First-principles data

crystal, symmetry, theory, result
Pd₂Al, P6₃/mmc, SCAN+rVV10, unit cell volume 85.06 Å³; number of formula units Z 2
γ-MgAgSb, -, PET-OMAD-S (machine-learned potential), unit cell volume 270.8 Å³; number of atoms in the cell 12
RbAu₅, P6/mmm, PET-OMAD-S (machine-learned potential), unit cell volume (Z = 1) 127.2 Å³; volume per atom 21.21 Å³
Ba₂In₂Sn₂P, C2/m, r²SCAN, unit cell volume 449.1 Å³; number of atoms in the cell 14
Li₂Ge₂O₅, Ccc2, SevenNet-0+D3(BJ) (machine-learned potential), unit cell volume 456.9 Å³; number of formula units Z 4
Mg₂Cd₅Te₇, Imm2, PET-OMat-S (machine-learned potential), unit cell volume (Z = 2) 1002 Å³; volume per atom 35.80 Å³
TiNbMo, P4/nmm, r²SCAN, unit cell volume 100.9 Å³; number of formula units Z 2; volume per atom 16.82 Å³
BiOF, P1, HSE06, unit cell volume (12 atoms) 247.9 Å³; volume per atom 20.66 Å³